Simulation summary

formula & space group & theory & result \\
\hline
CrPdTe$_{4}$ & P2/m, monoclinic & r2SCAN+rVV10 & elastic constant (C44) 20.9 GPa; elastic constant (C55) 17.9 GPa; elastic constant (C66) 12.1 GPa; elastic constant (C15) -0.2 GPa; elastic constant (C25) 8.9 GPa; elastic constant (C35) -12.8 GPa \\
Cu$_{3}$Er$_{2}$RbS$_{5}$ & Cmcm, orthorhombic & r2SCAN & mean Bader basin volume (Rb) 25.0 Å³; mean Bader basin volume (Er) 14.2 Å³; mean Bader basin volume (Cu) 13.8 Å³; mean Bader basin volume (S) 25.3 Å³ \\
NpO$_{5}$RbTi & C2/c, monoclinic & r2SCAN & hole mass (at 12° from the normal to the bc plane) 3.1 m_e; hole mass (along b) 8.6 m_e; hole mass (at 12° from c) 12 m_e \\
HfNi$_{2}$Sb$_{2}$Zn & I$\bar{4}$2d, tetragonal & r2SCAN & mean Bader charge (Hf) 1.60 e; mean Bader charge (Ni) -0.67 e; mean Bader charge (Zn) 0.48 e; mean Bader charge (Sb) -0.37 e \\